Ti₃C in Immm, No. 71 | r²SCAN | energy above hull (E_hull) 80 meV atom⁻¹ | cohesive energy of the solid 5.90 eV/atom | total DOS at the Fermi energy 0.90 per eV per atom | unenhanced Sommerfeld coefficient γ 8.48 mJ/(mol K²) | ρ 4.42 g/cm³
CoFe₃Sc₂ in P6₃/mmc, No. 194 | r²SCAN | energy above hull (E_hull) 22 meV atom⁻¹ | cohesive energy of the solid 4.69 eV/atom | total DOS at the Fermi energy 0.37 per eV per atom | unenhanced Sommerfeld coefficient γ 5.16 mJ/(mol K²) | ρ 6.02 g/cm³
Cu₂Ru₃AlCo₂ in I4mm, No. 107 | PBEsol+DMFT | Sommerfeld parameter γ 46.360 mJ/(mol K²)
Pt₆Pd₆Sr in Immm, No. 71 | r²SCAN | energy above hull (E_hull) 43 meV atom⁻¹ | cohesive energy of the solid 4.90 eV/atom | total DOS at the Fermi energy 1.15 per eV per atom | unenhanced Sommerfeld coefficient γ 35.4 mJ/(mol K²) | ρ 14.39 g/cm³ | formation energy with SOC -0.243 eV/atom
TaTiC₂ in P4/mmm, No. 123 | r²SCAN | specific heat c at T = 300 K 0.289 J/(g K) | electronic part of the specific heat 0.8 J/(mol K)
CuIr₃Hf₄ in Pmm2, No. 25 | r²SCAN | energy above hull (E_hull) 33 meV atom⁻¹ | cohesive energy of the solid 7.16 eV/atom | total DOS at the Fermi energy 0.54 per eV per atom | unenhanced Sommerfeld coefficient γ 10.08 mJ/(mol K²) | ρ 15.9 g/cm³ | formation energy with SOC -0.828 eV/atom
PdNi₃TiZrHfAs₄ in Pm, No. 6 | r²SCAN | energy above hull (E_hull) 31 meV atom⁻¹ | cohesive energy of the solid 5.01 eV/atom | total DOS at the Fermi energy 0.12 per eV per atom | unenhanced Sommerfeld coefficient γ 3.2 mJ/(mol K²) | ρ 8.50 g/cm³ | formation energy with SOC -0.803 eV/atom
AlMn₃Ta₂ in P4/mmm, No. 123, -1.2% biaxial strain in the (110) plane | PBEsol+DMFT | Sommerfeld parameter γ 29.604 mJ/(mol K²)
Ti2RhPtCu2Al2 in P-4m2 | r²SCAN | energy above hull (E_hull) 17 meV atom⁻¹ | cohesive energy of the solid 5.15 eV/atom | total DOS at the Fermi energy 0.68 per eV per atom | unenhanced Sommerfeld coefficient γ 12.88 mJ/(mol K²) | ρ 8.49 g/cm³ | formation energy with SOC -0.719 eV/atom
Ga₃Mn₂Cr₄C₃ in C2/c, No. 15 | r²SCAN | energy above hull (E_hull) 0.0 meV atom⁻¹ | cohesive energy of the solid 4.44 eV/atom | total DOS at the Fermi energy 0.31 per eV per atom | unenhanced Sommerfeld coefficient γ 8.8 mJ/(mol K²) | ρ 6.76 g/cm³
La₄B₂N₅ in C2/m, No. 12 | r²SCAN | energy above hull (E_hull) 0.0 meV atom⁻¹ | cohesive energy of the solid 6.26 eV/atom | total DOS at the Fermi energy 0.11 per eV per atom | unenhanced Sommerfeld coefficient γ 2.9 mJ/(mol K²) | ρ 6.53 g/cm³
Ru₆Zr₅Mg in Immm, No. 71 | r²SCAN, harmonic, at constant volume | harmonic heat capacity at 298 K by r2SCAN 280 J/(mol K)
RuHfGe in P6̄m2, No. 187 | PBEsol+DMFT | Sommerfeld parameter γ 5.025 mJ/(mol K²)
Sc3RhCo2Ge3 in Amm2 | PBEsol+DMFT | Sommerfeld parameter γ 15.246 mJ/(mol K²)
Al₅Ni₂PtCo₂ in P4/mmm, No. 123 | PBEsol+DMFT | Sommerfeld parameter γ 11.70 mJ/(mol K²)
Ga₄RhSrGe₂ in P4/mmm, No. 123 | r²SCAN | energy above hull (E_hull) 27 meV atom⁻¹ | cohesive energy of the solid 3.75 eV/atom | total DOS at the Fermi energy 0.23 per eV per atom | unenhanced Sommerfeld coefficient γ 4.32 mJ/(mol K²) | ρ 6.61 g/cm³